Calculated properties

We ran mBEEF on In4Al2P3Sb3 in P3m1 (+1.6% uniaxial strain along [11-20], other dimensions held) and found that its energy relative to the unstrained cell is 1.652 meV/atom and its uniaxial stress, positive in tension is 1.408 GPa.
When Se on Br's site in Ba2AsSe3Br in Pnma is calculated with hybrid DFT (HSE06) (remark: further charges may be stable), the transition level above valence band (0/-1) is 0.30 eV and the transition level below conduction band (0/-1) is 2.29 eV.
When Ga2In6PtO8 (331) in Fm-3m (outermost layer In2O (out of In3GaO), subsurface half a layer of O, 2 O, InGa (out of In3GaO) and Pt, from the bulk band edges) is calculated with DFT (r2SCAN), the surface ionization energy is 4.84 eV.
We ran DFT (r2SCAN) on Zn2BeSTe2 in P63mc ((11-20) in-plane biaxial strain of -1.5%) (remark: without LO-TO splitting) and found that its highest zone-center phonon frequency is 594 cm-1.
When Zr2BS in P63/mmc is calculated with DFT (r2SCAN), the field gradient Vzz (Zr) is -0.31 ×10²¹ V/m², the field gradient's asymmetry (Zr) is 0.00, the quadrupole coupling size (Zr) is 1.30 MHz, the highest NQR line (Zr) is 0.391 MHz, the field gradient Vzz (B) is 0.16 ×10²¹ V/m² and the field gradient's asymmetry (B) is 0.00.
When Nb3ZnMgIn in I4/mmm is calculated with DFT (r2SCAN), the density of states within about 0.4 eV of the Fermi level is 0.445 states/eV per atom and the energy of mixing from Nb3ZnIn2 and Nb3ZnMg2 in the P4/mmm structure is -79.65 meV/atom.
We ran DFT (r2SCAN) on PdHgTl2F6 in Fm-3m and found that its volume is 17.2 Å³/atom.
We ran mBEEF on GaAlBi2O6 in Pcc2 (remark: doubtful: it includes the strain energy of another functional's geometry) and found that its energy of mixing from BiGaO3 and BiAlO3 in the Pcca structure is 1.808 meV/atom.
When HfN(111)//GaN(0001) interface, Be on Ga site (2.85·10¹⁴ at./cm²) is calculated with DFT (r2SCAN) (remark: another sort of site lies lower; a lone dopant may differ; an idealized interface; this method failed its lab check on Si and Ge), the shift of the electron barrier (doped less clean) is 0.89 eV.
When a random mixed crystal of Hf0.762Ti0.238Te2 in P-3m1 is calculated with r2SCAN+rVV10, the volume is 30.1 Å³/atom.
We ran DFT (r2SCAN) on Ti4C3 in R-3m and found that its absorption of a small sphere in water (400 to 700 nm) is 13 μm²/μm³ and its absorption of a small sphere in water (700 to 1350 nm) is 5.5 μm²/μm³.
When Al3CrZr3Ge2 in P-62m is calculated with DFT (r2SCAN), the bulk modulus is 123 GPa.